First-principles data

r²SCAN predicts that orthorhombic Zn3MgCa2Sr2 in Fmmm has a volume of the unit cell of 1819 Å³ and a number of formula units Z of 8.